HfNb₃P₄ (Pm3̄m) | GGA-PBEsol | ΔH_f: -0.83 eV atom⁻¹